First-principles data

With PBEsol, we obtain for NiAs-type titanium monoselenide a unit cell volume (Z = 2) of 65.91 Å³. Calculations on YNbSe2Te2 (space group P-6m2) with PBE+D3(BJ) yield a cell volume V of 152.7 Å³ and a number of formula units Z of 1. Calculations on YSc3Ni4 (space group R-3m, no. 166) with PET-OMat-S (machine-learned potential) yield a cell volume (hexagonal axes) of 403.3 Å³ and a number of atoms in the cell of 24. With BEEF-vdW, we obtain for Cu2Te2Se (space group C2/m) a cell volume V (Z = 2) of 233.3 Å³. Calculations on CaTaNO2 (space group I4/mcm, no. 140) with HSE06 yield a unit cell volume of 242.8 Å³ and a number of formula units Z of 4. With MACE-MPA-0 (machine-learned potential), we obtain for AgCuO (space group P21/m, no. 11) a cell volume V (12 atoms) of 187.9 Å³. With B3LYP, we obtain for perovskite gadolinium manganite a unit cell volume of 240.0 Å³, a number of atoms in the cell of 20 and a volume per atom of 12.00 Å³. Calculations on V4SiC2S (space group P-6m2, no. 187) with PBEsol yield a unit-cell volume of 87.71 Å³ and a number of formula units Z of 1.